{"compound": "Sc4SnSbO", "space_group": "Cmcm, orthorhombic", "method": "r2SCAN", "number of electrons in occupied 5s states per Sb atom": 1.5, "barycentre of the filled part of the Sb 5s band referenced to the Fermi energy [eV]": -10.34, "number of electrons in occupied 5p states per Sb atom": 4.0, "barycentre of the filled part of the Sb 5p band referenced to the Fermi energy [eV]": -3.49, "number of electrons in occupied 2p states per O atom": 4.9, "barycentre of the filled part of the O 2p band referenced to the Fermi energy [eV]": -6.63}
{"compound": "AlVO4", "space_group": "Cmcm", "method": "r2SCAN", "number of electrons in occupied 3p states per Al atom": 0.6, "normalized first moment of the occupied Al 3p projected density of states about the VBM [eV]": -4.02, "number of electrons in occupied 3d states per V atom": 2.9, "normalized first moment of the occupied V 3d projected density of states about the VBM [eV]": -3.28, "number of electrons in occupied 2p states per O atom": 4.9, "normalized first moment of the occupied O 2p projected density of states about the VBM [eV]": -2.50}
{"compound": "K2AgI4", "space_group": "P2_1/m, monoclinic", "method": "r2SCAN+rVV10", "number of electrons in occupied 3p states per K atom": 6.0, "barycentre of the filled part of the K 3p band referenced to the Fermi energy [eV]": -13.38, "number of electrons in occupied 4d states per Ag atom": 9.9, "barycentre of the filled part of the Ag 4d band referenced to the Fermi energy [eV]": -3.19, "number of electrons in occupied 5p states per I atom": 5.5, "barycentre of the filled part of the I 5p band referenced to the Fermi energy [eV]": -1.90}
{"compound": "CsCuCdO2", "space_group": "P2/c, monoclinic", "method": "r2SCAN", "number of electrons in occupied 2p states per O atom": 5.2, "normalized first moment of the occupied O 2p projected density of states about the VBM [eV]": -2.77}
{"compound": "Er6MnTe2", "space_group": "P-62m, hexagonal", "method": "r2SCAN+rVV10", "number of electrons in occupied 5d states per Er atom": 2.2, "barycentre of the filled part of the Er 5d band referenced to the Fermi energy [eV]": -1.78, "number of electrons in occupied 3d states per Mn atom": 5.7, "barycentre of the filled part of the Mn 3d band referenced to the Fermi energy [eV]": -2.67, "number of electrons in occupied 5s states per Te atom": 1.6, "barycentre of the filled part of the Te 5s band referenced to the Fermi energy [eV]": -12.79}
{"compound": "Ba4Mn3O7(BO3)", "space_group": "Amm2", "method": "r2SCAN+U", "number of electrons in occupied 5p states per Ba atom": 5.9, "normalized first moment of the occupied Ba 5p projected density of states about the VBM [eV]": -10.77, "number of electrons in occupied 3d states per Mn atom": 5.0, "normalized first moment of the occupied Mn 3d projected density of states about the VBM [eV]": -3.46, "number of electrons in occupied 2p states per B atom": 1.1, "normalized first moment of the occupied B 2p projected density of states about the VBM [eV]": -4.37}
{"compound": "Ca3Au4Sn4", "space_group": "Immm, orthorhombic", "method": "r2SCAN", "number of electrons in occupied 5d states per Au atom": 9.7, "barycentre of the filled part of the Au 5d band referenced to the Fermi energy [eV]": -5.18, "number of electrons in occupied 5s states per Sn atom": 1.6, "barycentre of the filled part of the Sn 5s band referenced to the Fermi energy [eV]": -7.52, "number of electrons in occupied 5p states per Sn atom": 3.1, "barycentre of the filled part of the Sn 5p band referenced to the Fermi energy [eV]": -3.30}
{"compound": "NH4NO3", "space_group": "P-421m", "method": "r2SCAN+rVV10", "number of electrons in occupied 2p states per N atom": 3.0, "normalized first moment of the occupied N 2p projected density of states about the VBM [eV]": -7.37, "number of electrons in occupied 1s states per H atom": 0.5, "normalized first moment of the occupied H 1s projected density of states about the VBM [eV]": -7.51, "number of electrons in occupied 2p states per O atom": 4.5, "normalized first moment of the occupied O 2p projected density of states about the VBM [eV]": -3.09}
{"compound": "double perovskite Sr2MgOsO6", "method": "r2SCAN", "number of electrons in occupied 5d states per Os atom": 5.0, "barycentre of the filled part of the Os 5d band referenced to the Fermi energy [eV]": -5.59, "number of electrons in occupied 2p states per O atom": 5.1, "barycentre of the filled part of the O 2p band referenced to the Fermi energy [eV]": -3.70}
{"compound": "Cs4La3NpS8", "space_group": "R-3m, rhombohedral", "method": "r2SCAN+rVV10", "number of electrons in occupied 5f states per Np atom": 4.2, "normalized first moment of the occupied Np 5f projected density of states about the VBM [eV]": -0.33, "number of electrons in occupied 3p states per S atom": 4.9, "normalized first moment of the occupied S 3p projected density of states about the VBM [eV]": -2.63}
{"compound": "Ag2ZrTeO6", "space_group": "Fm-3m, cubic", "method": "r2SCAN", "number of electrons in occupied 4d states per Ag atom": 10, "normalized first moment of the occupied Ag 4d projected density of states about the VBM [eV]": -1.22, "number of electrons in occupied 4d states per Zr atom": 1.9, "normalized first moment of the occupied Zr 4d projected density of states about the VBM [eV]": -4.01, "number of electrons in occupied 5s states per Te atom": 0.6, "normalized first moment of the occupied Te 5s projected density of states about the VBM [eV]": -9.77}
{"compound": "CsK3Na2Bi2", "space_group": "P3m1, trigonal", "method": "r2SCAN+rVV10", "number of electrons in occupied 5p states per Cs atom": 6.0, "normalized first moment of the occupied Cs 5p projected density of states about the VBM [eV]": -9.56, "number of electrons in occupied 3p states per K atom": 6.0, "normalized first moment of the occupied K 3p projected density of states about the VBM [eV]": -14.96, "number of electrons in occupied 6s states per Bi atom": 1.8, "normalized first moment of the occupied Bi 6s projected density of states about the VBM [eV]": -9.13}
{"compound": "Y2Pt4CuSi3", "space_group": "P-4m2, tetragonal", "method": "r2SCAN", "number of electrons in occupied 4d states per Y atom": 2.1, "barycentre of the filled part of the Y 4d band referenced to the Fermi energy [eV]": -2.96, "number of electrons in occupied 5d states per Pt atom": 9.0, "barycentre of the filled part of the Pt 5d band referenced to the Fermi energy [eV]": -4.34, "number of electrons in occupied 3d states per Cu atom": 9.7, "barycentre of the filled part of the Cu 3d band referenced to the Fermi energy [eV]": -2.99}
{"compound": "C6H4CuN6O4", "space_group": "C2/m", "method": "r2SCAN+rVV10", "number of electrons in occupied 3d states per Cu atom": 9.3, "normalized first moment of the occupied Cu 3d projected density of states about the VBM [eV]": -2.25, "number of electrons in occupied 2p states per C atom": 2.6, "normalized first moment of the occupied C 2p projected density of states about the VBM [eV]": -5.24, "number of electrons in occupied 2p states per O atom": 4.4, "normalized first moment of the occupied O 2p projected density of states about the VBM [eV]": -3.58}
{"compound": "Sr2IrPd3Ga4", "space_group": "P-4m2, tetragonal", "method": "r2SCAN", "number of electrons in occupied 5d states per Ir atom": 8.2, "barycentre of the filled part of the Ir 5d band referenced to the Fermi energy [eV]": -2.56, "number of electrons in occupied 4d states per Pd atom": 9.3, "barycentre of the filled part of the Pd 4d band referenced to the Fermi energy [eV]": -3.51, "number of electrons in occupied 4s states per Ga atom": 1.3, "barycentre of the filled part of the Ga 4s band referenced to the Fermi energy [eV]": -6.55}
{"compound": "Sc3TiAl4", "space_group": "P4/mmm, tetragonal", "method": "r2SCAN", "number of electrons in occupied 3d states per Sc atom": 2.0, "barycentre of the filled part of the Sc 3d band referenced to the Fermi energy [eV]": -1.94, "number of electrons in occupied 3d states per Ti atom": 3.0, "barycentre of the filled part of the Ti 3d band referenced to the Fermi energy [eV]": -1.64, "number of electrons in occupied 3p states per Al atom": 2.4, "barycentre of the filled part of the Al 3p band referenced to the Fermi energy [eV]": -2.88}
{"compound": "KSrHgBi", "space_group": "F-43m, cubic", "method": "r2SCAN+rVV10", "number of electrons in occupied 6p states per Bi atom": 4.7, "normalized first moment of the occupied Bi 6p projected density of states about the VBM [eV]": -0.95}
{"compound": "Na4BaSb2", "space_group": "R-3m, rhombohedral", "method": "r2SCAN+rVV10", "number of electrons in occupied 5p states per Ba atom": 6.0, "normalized first moment of the occupied Ba 5p projected density of states about the VBM [eV]": -13.56, "number of electrons in occupied 5s states per Sb atom": 1.7, "normalized first moment of the occupied Sb 5s projected density of states about the VBM [eV]": -7.92, "number of electrons in occupied 5p states per Sb atom": 4.8, "normalized first moment of the occupied Sb 5p projected density of states about the VBM [eV]": -1.02}
{"compound": "PaCu4Al2", "space_group": "I4/mmm, tetragonal", "method": "r2SCAN", "number of electrons in occupied 3p states per Al atom": 2.5, "barycentre of the filled part of the Al 3p band referenced to the Fermi energy [eV]": -4.02}
{"compound": "MnPt5", "space_group": "Cmmm, orthorhombic", "method": "r2SCAN", "number of electrons in occupied 3d states per Mn atom": 5.5, "barycentre of the filled part of the Mn 3d band referenced to the Fermi energy [eV]": -2.83, "number of electrons in occupied 5d states per Pt atom": 9.0, "barycentre of the filled part of the Pt 5d band referenced to the Fermi energy [eV]": -3.42}
{"compound": "Sr4Ca3Sn3N2", "space_group": "Cmmm, orthorhombic", "method": "r2SCAN", "number of electrons in occupied 5s states per Sn atom": 1.7, "barycentre of the filled part of the Sn 5s band referenced to the Fermi energy [eV]": -7.07, "number of electrons in occupied 5p states per Sn atom": 3.8, "barycentre of the filled part of the Sn 5p band referenced to the Fermi energy [eV]": -1.72, "number of electrons in occupied 2p states per N atom": 4.9, "barycentre of the filled part of the N 2p band referenced to the Fermi energy [eV]": -1.90}
{"compound": "C38H22Br2N2O6Zn", "space_group": "P-1, triclinic", "method": "r2SCAN+rVV10", "number of electrons in occupied 2p states per N atom": 3.6, "normalized first moment of the occupied N 2p projected density of states about the VBM [eV]": -4.59, "number of electrons in occupied 1s states per H atom": 0.7, "normalized first moment of the occupied H 1s projected density of states about the VBM [eV]": -6.08, "number of electrons in occupied 3d states per Zn atom": 10, "normalized first moment of the occupied Zn 3d projected density of states about the VBM [eV]": -4.20}
{"compound": "C12H14N4O2", "space_group": "P2_1/c, monoclinic", "method": "r2SCAN+rVV10", "number of electrons in occupied 2p states per C atom": 2.7, "normalized first moment of the occupied C 2p projected density of states about the VBM [eV]": -5.60, "number of electrons in occupied 1s states per H atom": 0.6, "normalized first moment of the occupied H 1s projected density of states about the VBM [eV]": -5.91, "number of electrons in occupied 2p states per O atom": 4.6, "normalized first moment of the occupied O 2p projected density of states about the VBM [eV]": -3.89}
{"compound": "La8CoCu2", "space_group": "C2/m, monoclinic", "method": "r2SCAN", "number of electrons in occupied 5d states per La atom": 2.4, "barycentre of the filled part of the La 5d band referenced to the Fermi energy [eV]": -1.27, "number of electrons in occupied 4f states per La atom": 0.1, "barycentre of the filled part of the La 4f band referenced to the Fermi energy [eV]": -0.97, "number of electrons in occupied 3d states per Co atom": 7.7, "barycentre of the filled part of the Co 3d band referenced to the Fermi energy [eV]": -1.95}